1. AlYN2 [Pmc21]: HSE06 M_tot 0.00 μB per formula unit
2. Li2CdCl4 [C2]: r2SCAN+rVV10 M_tot 0.00 μB per formula unit
3. W3B2 [C2/m]: r2SCAN M_tot 0.00 μB per formula unit
4. Cu2NiCo [Imm2]: PBEsol (remark: another spin order may be lower) M_tot 1.98 μB per formula unit
5. CrCdF4 [I4/mcm]: r2SCAN+U (remark: the magnetic order is undecided) M_tot 4.00 μB per formula unit
6. BiLa3O6 [R-3]: r2SCAN M_tot 0.00 μB per formula unit
7. Sn5TeS4 [Cc]: r2SCAN M_tot 0.00 μB per formula unit
8. BeHg3S4 [Pmn21]: r2SCAN M_tot 0.00 μB per formula unit